r²SCAN gives a self-trapped hole (STH) in GeSi$_3$ (space group No. 115) (remark: no self-trapped carrier was found) a trapping energy of 0.00 eV.